Task: estimate the PBEsol result for PtAgCu (space group I4mm).
Answer: bulk modulus 181 GPa